Computed values

[PBE+U] PbCrO4 [P21/c]: cell volume (Z = 4) = 372.7 Å³
[DFT (PBE)] Ti3NbO8 [P2/m]: unit-cell volume (12 atoms) = 132.2 Å³
[r2SCAN meta-GGA] Y3Sc2GaN6 [Pmm2, No. 25]: cell volume V = 153.9 Å³, number of atoms in the cell = 12, volume per atom = 12.82 Å³
[vdW-DF-C09] CuAl2-type In2Cu [I4/mcm]: cell volume V = 234.2 Å³, number of formula units Z = 4
[r2SCAN meta-GGA] Ca15Sc2P3 [R-3m, No. 166]: conventional cell volume (hexagonal axes, Z = 3) = 2198 Å³, volume per atom = 36.63 Å³
[revTPSS] Ba6Ag5 [Immm, No. 71]: unit-cell volume (22 atoms) = 786.1 Å³
[optB86b-vdW] ZrAu3 [P63/mmc, No. 194]: unit cell volume = 147.3 Å³, number of atoms in the cell = 8
[r2SCAN meta-GGA] TiVRh [Cmmm, No. 65]: cell volume (12 atoms) = 172.6 Å³
[DFT (PBEsol)] Co2Pd2Ni [R3m, No. 160]: volume of the unit cell (hexagonal axes) = 184.2 Å³, number of formula units Z = 3
[MACE-MPA-0 (machine-learned potential)] HfVS4 [Pc]: unit cell volume = 218.4 Å³, number of formula units Z = 2
[PET-OMAD-S (machine-learned potential)] Mg5Hg3S4Se4 [R3m, No. 160]: unit cell volume (hexagonal axes) = 1215 Å³, number of formula units Z = 3
[SevenNet-l3i5 (machine-learned potential)] BaZnPb [Cmcm]: unit cell volume (12 atoms) = 409.6 Å³
[rev-vdW-DF2] Sn2BiTaO6 [Pmm2, No. 25]: cell volume = 165.7 Å³, number of formula units Z = 1, volume per atom = 16.57 Å³
[r2SCAN meta-GGA] Pb2TeO5 [C2/m]: volume of the unit cell = 562.3 Å³, number of atoms in the cell = 32, volume per atom = 17.57 Å³
[DFT (PBEsol)] SrPtAs [P-6m2]: unit cell volume (Z = 1) = 69.17 Å³
[PET-OMAD-S (machine-learned potential)] LuMgSn2 [P4/nmm]: unit cell volume = 189.3 Å³, number of formula units Z = 2